Ta3Ir5 [Cmmm]
functional: DFT-r2SCAN
Ta–Ir nearest-neighbor distance: 2.71 Å

indium(I) tetrafluoroborate [Pnma]
functional: G0W0 from r2SCAN
G0W0-corrected r2SCAN minimum direct band gap: 7.64 eV
smallest vertical gap minus band gap by single-shot GW on r2SCAN orbitals: 0.03 eV

calcium tungstate [I4$_1$/a]
functional: MS2
unit cell dimension a: 5.244 Å
cell parameter along the c axis: 11.337 Å
observed: a = 5.251, c = 11.403 Å (tetragonal)

tetrarooseveltite (bismuth arsenate)
functional: DFT-r2SCAN
Froehlich coupling parameter of the electron polaron: 2.30
electron-polaron binding energy E$_b$: 118 meV
polaron-renormalized electron effective mass: 0.93 m_0
hole Fröhlich coupling constant: 3.19
polaron binding energy E$_p$ (holes): 166 meV
polaron-renormalised hole mass: 2.3 m_0

TiO2-OI [Pbca], (001) surface
functional: DFT-r2SCAN
surface energy: 1.2 J/m2
observed: TiO2 (brookite, Pbca): mean surface energy 1 J/m² (calorimetry)

C$_{15}$H$_{12}$BrClN$_2$O$_3$ [Cc]
functional: r2SCAN+rVV10
density of states effective mass for electrons: 3.7 m_0
N$_c$ at 300 K: 1.8e+20 cm^-3
CB1–CB2 separation: 0.00 eV
hole effective mass m$_p$*: 25 m_0
density-of-states mass m$_d$* for holes: 17 m_0
valence band effective density of states N$_v$ at 300 K: 1.8e+21 cm^-3

In$_3$GdS$_6$ [P2$_1$/m]
functional: DFT-r2SCAN
volume magnetization μ$_{0M}$: 0.37 T

Co3C [Pnma]
functional: DFT-r2SCAN
net magnetization: 1.0 Bohr magnetons per atom

Ni$_3$Cu$_3$Pt$_4$Ir$_4$ [P1]
functional: HISS
mean density of states in a window of roughly ±0.4 eV centred on E$_F$: 0.623 states/eV per atom

Pd$_2$BaS$_4$ [P2$_1$/m], substitutional N on the S site (N$_\text{S}$), Wyck. 2e, frac. coords [0.03, 0.25, 0.79]
functional: r2SCAN with HSE06 band edges
zero-phonon line energy E$_{ZPL}$ for capture of a hole by the defect with charge -1: 1.58 eV
lattice relaxation energy for hole capture by the -1 charge state: 0.57 eV
average phonon energy for hole capture in charge state -1: 38 meV
classical hole capture barrier (q = -1): 0.45 eV
peak emission energy E$_{em}$ for hole capture at charge -1 (if radiative): 1.01 eV
free-to-bound emission linewidth at 300 K (hole capture in charge state -1): 0.44 eV

Rh$_2$Sr$_3$O$_6$ [R$\bar{3}$c]
functional: r2SCAN shifted to the HSE06 gap
ordinary refractive index at 589 nm: 2.23
refractive index n in the crystallographic c direction at λ = 589 nm: 2.72

CuHf$_2$Sb$_3$ [P$\bar{4}$m2]
functional: DFT-r2SCAN
modulus of elasticity in shear: 50.3 GPa
elastic modulus: 129 GPa
Poisson's ratio ν: 0.29
mass density: 10 g/cm3
bulk modulus −V(∂P/∂V): 101 GPa
elastic anisotropy index Aᵁ: 0.53

(ZnO)$_{0.465}$(In$_2$O$_3$)$_{0.163}$(HfO$_2$)$_{0.209}$(GeO$_2$)$_{0.163}$ glass
functional: r2SCAN+rVV10
remark: a learned potential made the glass
ρ: 6.682 g/cm3
Young's modulus E: 101.788 GPa
average cation CN: 5.037
average bond length d$_{avg}$: 2.044 Å
E$_{form}$: -2.128 eV per atom

Mn3NiRh12 [P4/mmm]
functional: r2SCAN with spin–orbit coupling
m$_{orb}$(Ni) for M ∥ c: 0.044 Bohr magnetons
local orbital moment on Ni for spin quantisation along the a axis: 0.043 Bohr magnetons

K$_5$H$_4$Br [R$\bar{3}$m]
functional: r2SCAN+rVV10
energy separation between the two highest valence bands: 0.00 eV

NaNiInCl6 [P-31c]
functional: r2SCAN+U
net magnetization: 0.2 Bohr magnetons per atom

Sn$_2$CuAg$_3$Ra$_2$S$_8$ [P1]
functional: r2SCAN+rVV10
average atomic basin volume of silver from Bader analysis: 22.3 Å3
average atomic basin volume of radium from Bader analysis: 30.3 Å3
average atomic basin volume of copper from Bader analysis: 16.2 Å3
average atomic basin volume of tin from Bader analysis: 17.5 Å3
average atomic basin volume of sulfur from Bader analysis: 28.4 Å3

SnZnP$_{14}$ [Pnma], substitutional Se on the P site (Se$_\text{P}$), Wyckoff position 8d at (0.14, 0.05, 0.12), chemical potential limit that minimizes the defect formation energy
functional: r2SCAN with HSE06 band edges
formation energy with the Fermi level at midgap: 0.96 eV

Nb$_2$KCl$_{11}$ [P$\bar{1}$]
functional: DFT-r2SCAN
r2SCAN gap without SOC: 2.35 eV

lithium aluminum selenide [I$\bar{4}$2d]
functional: DFT-r2SCAN
lowest q = 0 optical phonon frequency ν$_{opt}$ (minus sign if imaginary): 81.73 cm⁻¹
orientationally averaged electronic relative permittivity ε$_r$,∞: 4.566
directionally averaged long-wavelength refractive index: 2.137
birefringence Δn (n$_e$ − n$_o$): 0.043

Sc$_2$Ba$_3$O$_5$F$_2$ [I4/mmm]
functional: DFT-r2SCAN
high-frequency dielectric constant ε$_∞$: 3.63
ionic part of the relative permittivity: 15.1
real part of the refractive index: 1.91
optical birefringence: 0.091
R (below E$_g$): 0.097
electronic polarisability: 21.3 Å³ per formula unit

cubic Laves phase yttrium dialuminide, (111) slab, Y-terminated, with Al beneath
functional: DFT-r2SCAN
work function φ: 3.2 eV

In$_7$Sc$_3$ [C2/m]
functional: DFT-r2SCAN
modulus of elasticity in shear: 36.7 GPa
elastic modulus: 93.1 GPa
Poisson's ratio ν: 0.27
mass density: 6.87 g/cm3
bulk modulus −V(∂P/∂V): 67.3 GPa
elastic anisotropy index Aᵁ: 0.10

ordered Ba$_{0.5}$Ca$_{0.5}$Ag$_5$ [Pmmm]
functional: DFT-r2SCAN
principal EFG component V$_{zz}$ at the Ba site: 7.74 ×10²¹ V/m²
Ba-site field-gradient asymmetry parameter: 0.00
size of the Ba NMR quadrupolar coupling C$_Q$: 44.2 MHz
highest nuclear quadrupole resonance frequency of barium: 22.1 MHz
principal EFG component V$_{zz}$ at the Ca site: 2.28 ×10²¹ V/m²
Ca-site field-gradient asymmetry parameter: 0.07